r2SCAN+U run on MgMn2O12V4 (space group No. 5) finished: second-order elastic constant C46 = -6.0 GPa
r2SCAN run on NZnZr6 (space group No. 2) finished: small-sphere absorption in water over the 400–700 nm range = 14 μm²/μm³, small-sphere absorption in water over the 700–1350 nm range = 4.7 μm²/μm³
r2SCAN run on InTaS2 (space group P-6m2) finished: shear modulus of elasticity = 32 GPa, Young's modulus = 81 GPa
r2SCAN run on AuHfNi (space group No. 63) finished: bare Drude plasma energy = 4.32 eV, minimum principal-axis bare plasma energy ħω_p,min = 3.77 eV, lowest plasmon energy ħω_pl = 12.43 eV, solar-weighted absorptance of an optically thick sample = 53 %, luminous transmittance of a 10 nm thick film = 26 %, width of the hyperbolic frequency range = 0.00 eV
r2SCAN run on CuS3ScSr (space group No. 63) finished: second-order elastic constant C44 = 11.2 GPa, second-order elastic constant C55 = 41.7 GPa, second-order elastic constant C66 = 51.6 GPa
r2SCAN run on Mn2Co3As (space group P63/mmc) finished: average volume per atom = 12.9 Å³ per atom
r2SCAN+rVV10 run on Hg2Ga2I7 (space group P1) finished: 5d-projected electron count per Hg site in the occupied bands = 10, occupied Hg 5d band centre relative to EF = -6.24 eV, 4s-projected electron count per Ga site in the occupied bands = 1.1, occupied Ga 4s band centre relative to EF = -8.03 eV, 4p-projected electron count per Ga site in the occupied bands = 1.8, 5p-projected electron count per I site in the occupied bands = 5.2
r2SCAN run on Sc4SiSe3 (space group I4/mmm) finished: vibrational contribution to the free energy at 50 K = 35 meV/atom, vibrational contribution to the free energy at 100 K = 32 meV/atom, vibrational contribution to the free energy at 200 K = 16 meV/atom, vibrational contribution to the free energy at 298 K = -11 meV/atom, vibrational contribution to the free energy at 600 K = -134 meV/atom, vibrational contribution to the free energy at 1000 K = -357 meV/atom
r2SCAN run on HfO12S4Zr7 (space group No. 4) finished: ΔEf = -3.24 eV per atom
r2SCAN+rVV10 run on Cl6InLiTh (space group No. 163) finished: Vzz at the Cl nucleus = -2.77 ×10²¹ V/m², Cl-site field-gradient asymmetry parameter = 0.93, magnitude of e²qQ/h at the Cl site = 5.47 MHz, highest pure quadrupole resonance frequency of chlorine = 3.11 MHz
r2SCAN run on HfNi2Ti (space group No. 166) finished: average net Bader charge per Hf atom = 1.51 e, average net Bader charge per Ti atom = 1.30 e, average net Bader charge per Ni atom = -1.40 e
r2SCAN run on Cu2SSeSnTe (space group No. 4) finished: lowest optical-branch frequency at the BZ center (negative for an imaginary mode) = 41.86 1/cm